Calculated properties

crystal  symmetry  method  conventional cell volume [Å³]  number of formula units Z  volume per atom [Å³]
Hf3Ta2AlC2  P3m1  PBEsol  126.4  1  15.80